La2CuAl (space group Imm2, #44)
functional: DFT-r2SCAN
interband ε2 (0.5 eV): 81
interband ε2 (0.75 eV): 62
interband ε2 (1 eV): 34
interband ε2 (1.25 eV): 27
interband ε2 (1.5 eV): 30
interband ε2 (2 eV): 20

Y3Pd7Ge4 (space group C2/m, #12)
functional: DFT-r2SCAN
plasma frequency: 2.80 eV
rms Fermi velocity: 3.27 ×10⁵ m/s
resistivity times mean free path: 22.5 ×10⁻¹⁶ Ω m²
lowest plasma frequency: 2.53 eV
highest plasma frequency: 3.14 eV
resistivity times mean free path along best axis: 17.2 ×10⁻¹⁶ Ω m²

Al2BiAs (space group I-42d, #122)
functional: r²SCAN+rVV10
shear modulus: 34 GPa
Young's modulus: 86 GPa

Nb2CAs MAX phase
functional: vdW-DF3-opt2
remark: the same as without the splitting, since it is a metal in vdW-DF3-opt2
highest phonon at Γ with LO-TO splitting: 615 cm⁻¹

Ga2(TeO3)3·3H2O (space group R3c, #161)
functional: DFT-r2SCAN
bulk over shear modulus: 1.79
longitudinal sound speed: 4.32 km/s
transverse sound speed: 2.44 km/s
mean sound speed: 2.72 km/s
Debye temperature: 362 K
minimum lattice thermal conductivity: 1.0 W/(m K)

Si(110) with a Ca overlayer
functional: DFT-r2SCAN
interface energy: -0.85 J/m²

Ca3Mn3N5 (space group P-1)
functional: DFT-r2SCAN
bulk over shear modulus: 2.16
longitudinal sound speed: 6.45 km/s
transverse sound speed: 3.45 km/s
mean sound speed: 3.86 km/s
Debye temperature: 484 K
minimum lattice thermal conductivity: 1.3 W/(m K)

ScAlO3 perovskite (space group Pnma, #62)
functional: r²SCAN (on a learned potential's structures, which DFT didn't relax again where its forces were small, with any size correction from that potential's own relaxations)
migration barrier for O by vacancies in all three directions: 0.88 eV

ZrTe3 (space group Cmcm, #63)
functional: r²SCAN+rVV10
colour CIELAB (L*): 68
colour CIELAB (a*): 2
colour CIELAB (b*): 2
colour CIELAB (C*): 3

Ca2Pt2Ge (space group C2/c, #15)
functional: DFT-r2SCAN
percent change of axes for 1 percent of volume (a): 0.19
percent change of axes for 1 percent of volume (b): 0.43
percent change of axes for 1 percent of volume (c): 0.34

ErMoO4Cl (space group C2/m, #12)
functional: DFT-r2SCAN
remark: without LO-TO splitting
highest zone-center phonon: 972 cm⁻¹

ZrNi5Zn7 (space group Imm2, #44)
functional: DFT-r2SCAN
volume: 13.1 Å³ per atom